First-principles data

According to r2SCAN meta-GGA, Zr2Ir5Sn (Pbam) has a tin 5p occupation number per atom of 2.8 and an occupied Sn 5p band center relative to the Fermi level of -4.44 eV.